Crystal & Symmetry & Method & Result \\
\hline
C$_7$H$_5$ONS & P2$_1$ & r2SCAN+rVV10 & elastic constant C$_{44}$ 2.8 GPa; elastic constant C$_{55}$ 5.9 GPa; elastic constant C$_{66}$ 4.8 GPa; elastic constant C$_{15}$ 0.2 GPa; elastic constant C$_{25}$ 0.1 GPa; elastic constant C$_{35}$ -5.8 GPa \\
Li8Pb3 & R-3m & r2SCAN meta-GGA & elastic constant C$_{11}$ 68.1 GPa; elastic constant C$_{12}$ 13.8 GPa; elastic constant C$_{13}$ -1.5 GPa; elastic constant C$_{33}$ 88.4 GPa; elastic constant C$_{44}$ 18.5 GPa; elastic constant C$_{14}$ -13.0 GPa \\
Y$_2$MnHfO$_6$ & P2$_1$/c & r2SCAN+U & elastic constant C$_{11}$ 273 GPa; elastic constant C$_{12}$ 125 GPa; elastic constant C$_{13}$ 103 GPa; elastic constant C$_{22}$ 328 GPa; elastic constant C$_{23}$ 130 GPa; elastic constant C$_{33}$ 154 GPa \\
Sc$_3$CoCu$_2$ & Cmmm & r2SCAN meta-GGA & elastic constant C$_{44}$ 50.5 GPa; elastic constant C$_{55}$ 51.5 GPa; elastic constant C$_{66}$ 25.4 GPa \\
Ca$_3$NiPd & P2$_1$/m & r2SCAN meta-GGA & elastic constant C$_{11}$ 66.1 GPa; elastic constant C$_{12}$ 33.0 GPa; elastic constant C$_{13}$ 27.0 GPa; elastic constant C$_{22}$ 72.2 GPa; elastic constant C$_{23}$ 38.7 GPa; elastic constant C$_{33}$ 53.2 GPa \\
MgNi$_2$Cu$_3$ & P6/mmm & r2SCAN meta-GGA & elastic constant C$_{11}$ 218 GPa; elastic constant C$_{12}$ 94.5 GPa; elastic constant C$_{13}$ 83.7 GPa; elastic constant C$_{33}$ 281 GPa; elastic constant C$_{44}$ 58.8 GPa \\
MgF$_2$ & I4$_1$/amd & r2SCAN meta-GGA & elastic constant C$_{11}$ 199 GPa; elastic constant C$_{12}$ 36.0 GPa; elastic constant C$_{13}$ 46.7 GPa; elastic constant C$_{33}$ 96.1 GPa; elastic constant C$_{44}$ 21.9 GPa; elastic constant C$_{66}$ 27.3 GPa \\
ordered YIn$_{1.5}$Ga$_{1.5}$ & Pmmm & r2SCAN meta-GGA & elastic constant C$_{11}$ 120 GPa; elastic constant C$_{12}$ 41.4 GPa; elastic constant C$_{13}$ 42.5 GPa; elastic constant C$_{22}$ 113 GPa; elastic constant C$_{23}$ 45.9 GPa; elastic constant C$_{33}$ 106 GPa \\